Calculations on ThPb in No. 166 with MACE-MPA-0 (machine-learned potential) yield a unit cell volume (hexagonal axes) of 181.6 Å³, a number of atoms in the cell of 6 and a volume per atom of 30.26 Å³.
With PBE+D3, we obtain for Cs4SnPI3 in No. 187 a unit cell volume of 531.1 Å³, a number of formula units Z of 1 and a volume per atom of 59.01 Å³.
With HSE06+D3, we obtain for Lu2Se2S in No. 71 a unit cell volume of 247.8 Å³, a number of atoms in the cell of 10 and a volume per atom of 24.78 Å³.
Calculations on InGa2BSb4 in No. 156 with PBE yield a unit cell volume of 227.7 Å³, a number of formula units Z of 1 and a volume per atom of 28.46 Å³.